GGA-PBEsol run on BeAl2Te2Se2 (P1) finished: reciprocal of the direction-averaged inverse hole effective mass = 0.350 m₀, G_Hill = 26.61 GPa, modulus of elasticity (Hill average) = 66.14 GPa, highest zone-center phonon frequency of the computed cell = 485.7 cm⁻¹, mixing energy relative to BeAl2Te4 and BeAl2Se4 in the I-4 structure = 15.19 meV/atom, VRH Poisson's ratio = 0.243
r2SCAN+D3(BJ) run on Mo2O2BrCl7 (P1) (remark: doubtful) finished: reciprocal of the direction-averaged inverse hole effective mass = 7.733 m₀